| Crystal | Space group | Theory | Result |
|---|---|---|---|
| WS₃ (tungsten trisulphide) | P-1 | r2SCAN+D3(BJ) | unit cell volume (8 atoms) 155.5 Å³; volume per atom 19.43 Å³ |
| Au₃CoSn₃ | R-3 | PBEsol | unit cell volume (hexagonal axes) 826.5 Å³; number of formula units Z 6; volume per atom 19.68 Å³ |
| CaCu₆Ga₂ | P4/mmm | PET-OMAD-S (machine-learned potential) | unit cell volume 131.1 Å³; number of atoms in the cell 9; volume per atom 14.57 Å³ |
| Sr₂GaNbO₆ | Fm-3m | N12 | unit cell volume (Z = 4) 483.1 Å³ |
| ScIrGa | P-62m | PBEsol | unit cell volume (Z = 3) 149.7 Å³; volume per atom 16.64 Å³ |
| MnFeB₃ | Cmcm | r²SCAN | unit cell volume (Z = 4) 157.6 Å³ |
| xenotime YPO4 | I41/amd | LDA | unit cell volume (Z = 4) 276.8 Å³; volume per atom 11.53 Å³ |
| CdAgZn₂ | Fm-3m | PBEsol | unit cell volume 257.4 Å³; number of formula units Z 4 |
| ordered Cd₀.₂Hg₀.₆Mg₀.₂Te | R3m | PBEsol | unit cell volume (hexagonal axes, 30 atoms) 1029 Å³ |
| MgPb₂S₃ | Immm | PBEsol | unit cell volume 277.1 Å³; number of formula units Z 2 |
| ZrPtO₄ | I4₁md | SevenNet-l3i5 (machine-learned potential) | unit cell volume 298.8 Å³; number of atoms in the cell 24; volume per atom 12.45 Å³ |
| Li₄GeO₄ (lithium orthogermanate) | Cmcm | MACE-MPA-0 (machine-learned potential) | unit cell volume 364.2 Å³; number of formula units Z 4 |
| MgAgF₄ | I4/mcm | PET-MAD-S 1.6 (machine-learned potential) | unit cell volume 277.8 Å³; number of atoms in the cell 24 |
| Pa2NiIn4Sb2 | I4/mmm | r²SCAN | unit cell volume (Z = 2) 440.6 Å³ |
| Zn₈S₅Te₃ | P3m1 | r2SCAN+D3(BJ) | unit cell volume 358.8 Å³; number of formula units Z 1 |
| Li₂LuYFe₂H₁₂ | P3m1 | r²SCAN | unit cell volume 143.5 Å³; number of atoms in the cell 18 |
| MgPt₆Sn | P4/mmm | HSE06 | unit cell volume 124.7 Å³; number of formula units Z 1 |
| NaNiRuO₄ | Pmc2₁ | r2SCAN+U | unit cell volume 290.4 Å³; number of atoms in the cell 28 |
| CdBi₂O₆ | P-31m | PBEsol | unit cell volume 127.3 Å³; number of atoms in the cell 9 |
| Li2MgZnAs2 | P-4m2 | PET-OMat-S (machine-learned potential) | unit cell volume 113.0 Å³; number of formula units Z 1 |
| Sc₅Zr₃N₈ | R-3m | r²SCAN | unit cell volume (hexagonal axes, Z = 3) 557.8 Å³ |
| NiCu₂ | Immm | PBEsol | unit cell volume 66.15 Å³; number of atoms in the cell 6 |
| InAsSe | Pnma | rev-vdW-DF2 | unit cell volume (Z = 4) 323.5 Å³ |
| B₆PBi₃Sb₂ | P3m1 | PBEsol | unit cell volume 215.7 Å³; number of formula units Z 1 |
| K₂TiNbO₆ | Fm-3m | PBEsol | unit cell volume 494.0 Å³; number of atoms in the cell 40; volume per atom 12.35 Å³ |
| ScTi₄Al₈ | C2/m | r²SCAN | unit cell volume 432.9 Å³; number of atoms in the cell 26 |
| TaVPd₁₀ | C2/m | r²SCAN | unit cell volume 359.9 Å³; number of formula units Z 2 |
| Am₃Bi | P6₃/mmc | r2SCAN+rVV10 | unit cell volume 241.5 Å³; number of atoms in the cell 8; volume per atom 30.19 Å³ |
| MgCd₄S₂Se₃ | Imm2 | r²SCAN | unit cell volume 537.1 Å³; number of formula units Z 2 |
| Ca₄Sn₆AlZn | P1 | HSE06 | unit cell volume 320.6 Å³; number of formula units Z 1 |
| Ti₃Co₂Cu | P-3m1 | PBEsol | unit cell volume 78.47 Å³; number of formula units Z 1 |
| PtPb₂ | P31m | r2SCAN+D3(BJ) | unit cell volume 227.9 Å³; number of atoms in the cell 9; volume per atom 25.33 Å³ |